When B2Nb3Ni3Si (#189) is calculated with r²SCAN, the conventional cell volume (9 atoms) is 106.4 Å³ and the volume per atom is 11.82 Å³.

When MgAg2Al2 (C2/m) is calculated with EAM (force field) (remark: doubtful: it relaxed to a cell whose proportions differ from the given one's by over 8%), the conventional cell volume is 183.5 Å³ and the number of formula units Z is 2.

When V8N (P42/mnm) is calculated with PET-OMAD-S (machine-learned potential), the conventional cell volume is 218.1 Å³ and the number of atoms in the cell is 18.

We ran r²SCAN on TiMoRu3Co3 (P4mm) and found that its conventional cell volume (Z = 1) is 101.2 Å³.

We ran r2SCAN+rVV10 on In4Sb3Se (#121) and found that its conventional cell volume (Z = 2) is 551.4 Å³ and its volume per atom is 34.46 Å³.

We ran r2SCAN+rVV10 on CuNOF4 (C2/m) and found that its conventional cell volume is 326.2 Å³ and its number of atoms in the cell is 28.

We ran SCAN+rVV10 on S3SnSr2 (#15) and found that its conventional cell volume (24 atoms) is 635.9 Å³.

When Na2AcLuS4 (P2/m) is calculated with GGA-PBEsol, the conventional cell volume is 191.7 Å³ and the number of atoms in the cell is 8.

When Fe3Ni (#225) is calculated with r²SCAN, the conventional cell volume is 185.6 Å³, the number of formula units Z is 4 and the volume per atom is 11.60 Å³.

We ran r2SCAN+rVV10 on Cs2LaTa6O3Br15 (P-31c) and found that its conventional cell volume is 1402 Å³ and its number of atoms in the cell is 54.

We ran r2SCAN+rVV10 on Br2LiSSb (#63) and found that its conventional cell volume is 479.2 Å³, its number of formula units Z is 4 and its volume per atom is 23.96 Å³.

We ran r2SCAN+rVV10 on AuCs2F (#63) and found that its conventional cell volume is 546.4 Å³ and its number of atoms in the cell is 16.

We ran PET-MAD-S 1.6 (machine-learned potential) on GeInTe2 (#166) and found that its conventional cell volume (hexagonal axes, Z = 3) is 341.4 Å³.

We ran r²SCAN on HfTiRu2 (Fm-3m) and found that its conventional cell volume (16 atoms) is 250.7 Å³.

We ran SevenNet-0 (machine-learned potential) on Cd4SSe2Te (#8) and found that its conventional cell volume is 486.4 Å³ and its number of formula units Z is 2.

When Al3NbTi2 (#164) is calculated with PET-MAD-S 1.6 (machine-learned potential), the conventional cell volume (6 atoms) is 97.28 Å³ and the volume per atom is 16.21 Å³.